{"compound": "D022 TiAl3", "space_group": "I4/mmm", "system": "at 6 GPa", "method": "DFT (PBEsol)", "wavenumber of the lowest-lying optical phonon at the Brillouin zone centre (negative if imaginary) [cm-1]": 218.8, "e-ph resistivity at 300 K (I ∥ ab) [μΩ cm]": 8.381, "phonon-induced electrical resistivity in the c direction at 300 K [μΩ cm]": 8.982, "electron-phonon mass enhancement parameter λ": 0.148, "electronic MFP λe (T = 300 K) [nm]": 17.38, "lab value": "TiAl3 (I4/mmm): resistivity = 20 μΩ cm (film, approximate value)"}
{"compound": "B₂AlN₃", "space_group": "I-4m2, No. 119", "method": "DFT (PBEsol)", "wavenumber of the lowest-lying optical phonon at the Brillouin zone centre (negative if imaginary) [cm-1]": 330.0, "lattice thermal conductivity (κxx + κyy + κzz)/3 at 300 K [W/(m·K)]": 190.6, "basal-plane (⊥ c) lattice thermal conductivity at T = 300 K [W/(m·K)]": 220.0, "Tr(κL)/3 at 300 K with zero isotopic mass variance [W/(m·K)]": 203.7}